Mn2Pd5Cu [I4/mmm], (110) surface by r²SCAN → surface energy 1.7 J/m²
sinoite (Si2N2O), N–H defect pair (N_O–H_i) by HSE06 → metastable transition level above valence band (-1/-2) 4.29 eV, metastable transition level below conduction band (-1/-2) 2.32 eV
SnGe2SiO8 [Cmmm], -0.8% uniaxial strain along [010] by LDA → hole mass (harmonic mean over directions) 1.359 m_e
Au2GeBi [R-3m] by r²SCAN → mean Bader basin volume (Au) 23.7 Å³, mean Bader basin volume (Ge) 16.2 Å³, mean Bader basin volume (Bi) 24.8 Å³